We ran r2SCAN on Cu2Ge2Yb [I4/mmm, no. 139] and found that its N(EF) is 0.48 per eV per atom.

We ran HSE06 on C10H8N2O2S [P-1, no. 2] and found that its calculated Eg (direct) is 3.70 eV and its calculated band gap including spin-orbit coupling is 3.66 eV.